- π-Mg3FeAl9Si5, (0001) facet, outermost layer Mg3Si, subsurface 2 Si: DFT (r2SCAN) work function Φ 4.00 eV
- CaAgP (P-62m, No. 189), (11-20) facet, outermost layer Ag, subsurface 2 Ag: DFT (r2SCAN) work function Φ 4.15 eV
- Y3PSb2 (I4/mmm, No. 139), (100) facet, 8.4 Å thick film: hybrid DFT (HSE06) work function Φ 3.80 eV
- BaSr3Ir (P21), (101) surface, ending in Sr over Sr and Ir: r2SCAN+rVV10 work function Φ 2.50 eV
- MnRhGe (Ima2, No. 46), (110) facet, outermost layer a half-occupied layer of Rh, subsurface Mn: DFT (r2SCAN) work function Φ 4.27 eV
- La6Ir2TeSe3 (C2/m), (001) surface, ending in La over Se: r2SCAN+rVV10 work function Φ 2.86 eV
- C15 TaV2, (100) facet, outermost layer Ta, subsurface 2 V: DFT (r2SCAN) work function Φ 4.02 eV
- LaPt2In7 (I4/mmm, No. 139), (103) facet, outermost layer In, subsurface In, In and Pt: DFT (r2SCAN) work function Φ 4.16 eV